DFT results

Task: estimate the DFT (r2SCAN) result for Ca3Pd2Ga2 in Pbcm.
Answer: elastic stiffness constant C44 35.8 GPa, elastic stiffness constant C55 36.8 GPa and elastic stiffness constant C66 21.4 GPa

Task: estimate the DFT (r2SCAN) result for Y3IrTe2 in P-3m1.
Answer: computed energy band gap 0.00 eV

Q: What does r2SCAN+rVV10 give for CdAlSbSe in R3m?
A: The centroid of the Cd-projected phonon DOS is 96 cm-1, the centroid of the Al-projected phonon DOS is 293 cm-1, the centroid of the Sb-projected phonon DOS is 121 cm-1 and the centroid of the Se-projected phonon DOS is 145 cm-1.

Task: estimate the r2SCAN+rVV10 result for F-43m BN(100) on P-4m2 Ga2AsP(001) [zincblende (100)].
Answer: smallest cross-interface atomic separation 1.75 Å